DFT results

Task: estimate the r2SCAN+rVV10 result for a-Al$_2$O$_3$-La$_2$O$_3$-BaO (29.1 mol% La$_2$O$_3$ and 29.1 mol% BaO, balance Al$_2$O$_3$) (remark: a learned potential made the glass; this method failed its lab check; its conductivities tend to be low).
Answer: Allen–Feldman thermal conductivity κ$_{AF}$ at T = 100 K 0.361 W m-1 K-1, Allen–Feldman thermal conductivity κ$_{AF}$ at T = 150 K 0.491 W m-1 K-1, Allen–Feldman thermal conductivity κ$_{AF}$ at T = 200 K 0.582 W m-1 K-1, Allen–Feldman thermal conductivity κ$_{AF}$ at T = 250 K 0.644 W m-1 K-1, Allen–Feldman thermal conductivity κ$_{AF}$ at T = 400 K 0.743 W m-1 K-1 and Allen–Feldman thermal conductivity κ$_{AF}$ at T = 500 K 0.774 W m-1 K-1

Q: What does HSE06 hybrid DFT give for orthorhombic Ca$_2$Se$_4$Sn [Pbam]?
A: The calculated direct band gap is 0.91 eV, the calculated E$_g$ (with SOC) is 0.78 eV and the calculated direct band gap with SOC is 0.89 eV.

Q: What does SevenNet-0 (machine-learned potential) give for orthorhombic ordered Ir$_2$Si$_{0.5}$Ge$_{0.5}$ [Pmn2$_1$] (remark: doubtful: it relaxed to a cell whose proportions differ from the given one's by over 8%)?
A: The formation energy from the elements is -0.28 eV/atom.

Task: estimate the r2SCAN+rVV10 result for monoclinic Ni$_2$Se$_3$Ta [P2$_1$/m].
Answer: calculated single-layer band gap 0.00 eV